| compound | symmetry | method | sliding energy barrier [meV Å⁻²] | barrier height for layer gliding (at the higher-barrier gap where there are two) [meV Å⁻²] |
|---|---|---|---|---|
| monoclinic Sb3AsTe6 | P21/m, #11 | r2SCAN+D4 | 18.41 | 18.41 |
| rhombohedral Cs2La2S3 | R-3m, #166 | rev-vdW-DF2 | 0.02 | 0.02 |
| orthorhombic GeS | - | r2SCAN+D4 | 7.50 | 7.50 |
| trigonal RaBaPt | P3m1, #156 | r2SCAN+rVV10 | 0.78 | 0.78 |